chalcopyrite AgGaS2 (space group I-42d); r2SCAN; CBM shift per unit temperature at 300 K excluding lattice expansion: -0.15 meV/K; zero-point renormalization of the conduction band minimum at fixed lattice parameters: -39 meV; conduction band edge shift at 300 K (fixed lattice): -67 meV
Zn4TeSe3 (space group R3m), Se on Te's site, in the growth that favours it most; r2SCAN+rVV10 with HSE06 band edges (remark: Its formation energy is below zero at every Fermi level, so either the crystal takes up this defect in bulk, or a competing phase that would limit it isn't listed); ΔE_f(q = +1) with the Fermi energy at the VBM: 0.39 eV; ΔE_f(q = 0) with the Fermi energy at the VBM: -0.19 eV